Q: What does r²SCAN give for the (0001) surface plane of La2YC2 in P-3m1, no. 164?
A: The surface energy is 0.4 J/m2.

Q: What does r2SCAN+rVV10 give for the (100) surface plane of cubic perovskite caesium calcium chloride?
A: The surface energy is 0.3 J/m2.

Q: What does r²SCAN give for the (110) surface plane of Pb2HfO6 in P42/mnm, no. 136?
A: The surface energy is 1.0 J/m2.

Q: What does vdW-DF2 give for the (010) surface of Ba2CN2I2 in C2/m (11.9 Å film) (remark: doubtful: it includes the strain energy of another functional's geometry)?
A: The surface energy is 0.3 J/m2.

Q: What does GGA-PBEsol give for the (0001) surface plane of Hf3Ti2N6 in R-3m, no. 166?
A: The surface energy is 0.7 J/m2.

Task: estimate the GGA-PBEsol result for the (011) surface plane of CaAu2 in Imma, no. 74.
Answer: surface energy 0.8 J/m2

Q: What does r²SCAN give for the (21-30) surface plane of CaO (burnt lime) in P63/mmc, no. 194?
A: The surface energy is 0.9 J/m2.
Measurements on CaO (Fm-3m) find a mean surface energy of 1.31 J/m² (298 K, surface enthalpy).

Q: What does r²SCAN give for the (103) surface of Sm5Ir2Tl in I4/mcm?
A: The surface energy is 1.0 J/m2.